{"compound": "monoclinic ZnNa6Ge2", "space_group": "C2/m, No. 12", "method": "r²SCAN", "conventional cell volume (18 atoms) [Å³]": 443.1}
{"compound": "orthorhombic ReMgN3", "space_group": "Fmmm, No. 69", "method": "r²SCAN", "conventional cell volume [Å³]": 788.8, "number of atoms in the cell": 40}
{"compound": "Pb3HfTi2O9", "space_group": "Cmmm", "method": "BLYP", "cell volume V (Z = 2) [Å³]": 409.9}
{"compound": "orthorhombic TaCaO2N", "space_group": "Pmc21, No. 26", "method": "GGA-PBEsol", "cell volume V [Å³]": 242.4, "number of formula units Z": 4}
{"compound": "orthorhombic NiRbCsO2", "space_group": "Cmcm, No. 63", "method": "PET-OMat-S (machine-learned potential)", "volume of the unit cell [Å³]": 509.0, "number of atoms in the cell": 20}
{"compound": "rhombohedral Si7Ge", "space_group": "R3, No. 146", "method": "SevenNet-l3i5 (machine-learned potential)", "volume of the unit cell (hexagonal axes) [Å³]": 454.0, "number of formula units Z": 3}
{"compound": "tetragonal AgCu5P2", "space_group": "P-4, No. 81", "method": "r2SCAN+rVV10", "unit cell volume [Å³]": 421.8, "number of atoms in the cell": 32}
{"compound": "SnMoS3Te", "space_group": "P3m1", "method": "BEEF-vdW", "volume of the conventional unit cell (Z = 1) [Å³]": 152.1, "volume per atom [Å³]": 25.35}
{"compound": "MnFeCo", "space_group": "I4mm", "method": "GGA-PBEsol", "unit-cell volume [Å³]": 65.49, "number of atoms in the cell": 6}
{"compound": "Ba2HfZrO6", "space_group": "P4/mmm", "method": "GGA-PBEsol", "volume of the unit cell (10 atoms) [Å³]": 144.9}
{"compound": "orthorhombic RhFeO4", "space_group": "Imm2, No. 44", "method": "GGA-PBEsol", "volume of the unit cell (Z = 4) [Å³]": 226.4}
{"compound": "TiRuSi", "space_group": "Pnma", "method": "GGA-PBEsol", "conventional cell volume (Z = 4) [Å³]": 170.0}
{"compound": "NbRu2Li", "space_group": "Fm-3m", "method": "r2SCAN-L", "cell volume (16 atoms) [Å³]": 227.6}
{"compound": "monoclinic Al2Ga2P3Cl3", "space_group": "C2, No. 5", "method": "GGA-PBEsol", "cell volume [Å³]": 397.9, "number of atoms in the cell": 20}
{"compound": "tetragonal ScAsS", "space_group": "P4/nmm, No. 129", "method": "LAK", "unit cell volume [Å³]": 112.0, "number of atoms in the cell": 6}
{"compound": "tetragonal K2CN2", "space_group": "I4/mmm, No. 139", "method": "r²SCAN", "unit-cell volume [Å³]": 243.2, "number of atoms in the cell": 10}
{"compound": "PdGa2F6", "space_group": "Fm-3m", "method": "GGA-PBEsol", "unit cell volume (Z = 4) [Å³]": 540.1}
{"compound": "Ba3CuCoVO8", "space_group": "Cm", "method": "r²SCAN", "unit cell volume (Z = 2) [Å³]": 431.2}
{"compound": "(C6H8ON5)(NO3)", "space_group": "P-1", "method": "r2SCAN+rVV10", "unit cell volume [Å³]": 422.9, "number of atoms in the cell": 48}
{"compound": "CrHfTiO7", "space_group": "P-1", "method": "r2SCAN+rVV10", "cell volume [Å³]": 246.2, "number of atoms in the cell": 20, "volume per atom [Å³]": 12.31}
{"compound": "monoclinic BaSbAs2", "space_group": "C2/m, No. 12", "method": "MACE-MPA-0 (machine-learned potential)", "cell volume (16 atoms) [Å³]": 495.4}
{"compound": "monoclinic BeGeF4", "space_group": "P21, No. 4", "method": "HSE06+D3", "volume of the unit cell [Å³]": 168.1, "number of atoms in the cell": 12, "volume per atom [Å³]": 14.01}
{"compound": "orthorhombic AlCuTi", "space_group": "Imma, No. 74", "method": "BEEF-vdW", "unit cell volume [Å³]": 178.2, "number of atoms in the cell": 12, "volume per atom [Å³]": 14.85}
{"compound": "tetragonal InGa3P2Bi2", "space_group": "P-4m2, No. 115", "method": "PET-OMAD-S (machine-learned potential)", "volume of the unit cell [Å³]": 212.5, "number of formula units Z": 1}
{"compound": "rhombohedral Pb2Ir3Se2", "space_group": "R-3m, No. 166", "method": "MACE-MPA-0 (machine-learned potential)", "remark": "doubtful: it relaxed to a cell whose proportions differ from the given one's by over 8%", "unit cell volume (hexagonal axes) [Å³]": 440.3, "number of formula units Z": 3}
{"compound": "hexagonal Y2TlCsSe4", "space_group": "P-6m2, No. 187", "method": "r2SCANh", "cell volume V (8 atoms) [Å³]": 245.7}
{"compound": "rock-salt SrO", "space_group": "Fm-3m", "method": "LDA", "unit cell volume [Å³]": 130.0, "number of atoms in the cell": 8, "volume per atom [Å³]": 16.25}
{"compound": "alpha-MgCl2", "method": "PBE+D3(BJ)", "unit cell volume (hexagonal axes, Z = 3) [Å³]": 199.1}
{"compound": "orthorhombic Ti2ZrSr3O9", "space_group": "Cmmm, No. 65", "method": "rigid-ion Morse (force field)", "conventional cell volume (Z = 2) [Å³]": 385.6}
{"compound": "rhombohedral AgSr2O2I", "space_group": "R-3m, No. 166", "method": "WC", "cell volume V (hexagonal axes, 18 atoms) [Å³]": 433.2}
{"compound": "calomel (HgCl)", "method": "LDA", "volume of the unit cell (8 atoms) [Å³]": 199.9}
{"compound": "orthorhombic YInSc3N5", "space_group": "Imm2, No. 44", "method": "GGA-PBEsol", "cell volume V [Å³]": 241.6, "number of atoms in the cell": 20}